CrO5P (P4/n, no. 85) was studied in r2SCAN+rVV10, where its magnetic moment per formula unit equals 1.00 μB.

Within LAK, SrMgZnP2 (P3m1) is found to have a magnetic moment of 0.00 μB per formula unit.

Fr2SnAs2 (Ibam) was studied in r2SCAN, where its total magnetic moment equals 0.00 μB/formula unit.

rhombohedral FeF3 (R-3c) was studied in RPBE (remark: not the ground state), where its total spin moment equals 4.99 μB/formula unit.

P4Se8Si (F-43m, no. 216) was studied in r2SCAN+rVV10, where its magnetic moment per formula unit equals 0.00 μB.

Within r2SCAN, AlGdSi (I4_1md, no. 109) is found to have a net moment per formula unit of 0.00 μB.

antiperovskite CFe3Zn was studied in PBE, where its net moment per formula unit equals 4.11 μB.

Mn6PtSi (P-6m2, no. 187) was studied in r2SCAN, where its magnetic moment equals 7.89 μB/formula unit.